According to r²SCAN, the (110) surface of L12 MnZn3 (space group Pm-3m) (ending in 2 Zn over MnZn) has a vacuum work function of 4.09 eV.

According to PBEsol, a La_Sr (q = 0) center in LaCa3Sr2Te6 (space group C2/m) (calculated in a cell of 36 atoms) has a mean density of states in a window of roughly ±0.4 eV centred on EF of 0.335 states/eV per atom.

At the r²SCAN level, L12 FePt3 (space group Pm-3m) (+0.8% biaxial strain in the (001) plane) (remark: not the ground state) shows a lowest ω_opt(Γ) (< 0 if imaginary) of 100.9 cm^-1.

At the PET-OMAD-S (machine-learned potential) level, TaW (space group Pmm2) shows an average volume per atom of 16.9 A^3/atom.

According to HSE06+SOC, copper zinc tin sulphide (Cu2ZnSnS4) (space group Pmn2_1) has an intrinsic a-axis conductivity normalised by the relaxation time τ at 900 K of 0.0031 ×10¹⁸ per Ω m s, a σb/τ (undoped, 900 K) of 0.0022 ×10¹⁸ per Ω m s and an intrinsic σ/τ along c at 900 K of 0.0030 ×10¹⁸ per Ω m s.

At the r2SCAN+rVV10 level, Bi3La4 (space group I-43d) shows a modulus of elasticity in shear of 29.1 GPa, an E of 73.8 GPa, a transverse contraction ratio of 0.27, a ρ of 8.19 g/cc, an inverse volume compressibility of 53.6 GPa and a universal elastic anisotropy (AU) of 0.46.

At the HSE06 level, Mg6Ca3Sb2PAs3 (space group P31m) shows a theoretical bandgap of 1.74 eV.

According to r2SCAN+rVV10, the (001) face of Y6Se5 (space group C2/m) (terminated by a half layer of Se over 3 Y) has an outward shift δz of outer Se atoms with respect to mid-slab of 0.03 Å.